Calculated properties

r2SCAN with HSE06 band edges run on theta-Al2O3 (space group C2/m), S on O's site, site 4i at 0.16 0 0.61 (remark: further charges may be stable) finished: ZPL (e⁻ capture at q = +1) = 5.21 eV, relaxation energy for electron capture in charge state +1 = 1.20 eV, mean energy of the phonons coupled to electron capture by a center of charge +1 = 73 meV, lower bound on the Huang–Rhys factor S for electron capture in charge state +1 = 16.4, photoluminescence peak energy for radiative recombination of a conduction-band electron with the defect in charge state +1 = 4.00 eV
hybrid DFT (HSE06) run on orthorhombic-I HfO2, Hf self-interstitial finished: no-phonon line energy for hole trapping by the defect in charge state +3 = 3.69 eV, lattice relaxation energy for hole capture by the +3 charge state = 0.71 eV, avg. phonon energy (h⁺ capture at q = +3) = 74 meV, classical NMP hole-capture barrier (initial charge state +3) = 3.10 eV, luminescence peak if a centre of charge +3 captures a hole radiatively = 2.98 eV, emission bandwidth at 300 K for hole capture by a center of charge +3 = 0.57 eV
r2SCAN with HSE06 band edges run on Cu3GaAl2Se6 (space group C2), Si on Ga's site (remark: further charges may be stable) finished: no-phonon line energy for hole trapping by the defect in charge state -1 = 1.62 eV, lattice relaxation energy for hole capture by the -1 charge state = 0.62 eV, luminescence peak if a centre of charge -1 captures a hole radiatively = 1.01 eV, emission bandwidth at 300 K for hole capture by a center of charge -1 = 0.42 eV
hybrid DFT (HSE06) run on Ba2WO5 (space group Pnma), O vacancy, site 4a at 0 0 0 (remark: further charges may be stable) finished: no-phonon line energy for hole trapping by the defect in charge state +1 = 3.78 eV, lattice relaxation energy for hole capture by the +1 charge state = 1.31 eV, avg. phonon energy (h⁺ capture at q = +1) = 62 meV, Huang–Rhys factor (lower bound) for hole capture in the +1 charge state = 21.0, classical NMP hole-capture barrier (initial charge state +1) = 1.17 eV, luminescence peak if a centre of charge +1 captures a hole radiatively = 2.47 eV